Computed values

* C$_{7}$H$_{2}$N$_{2}$S$_{2}$F$_{3}$ [P-1, triclinic], gap: HSE06, wavelength: 589, thickness: 500: r2SCAN with independent particles and HSE06's gap, at long wavelengths index of refraction n(λ → ∞) at the independent-particle level 2.07, independent-particle birefringence Δn in the long-wavelength limit 0.135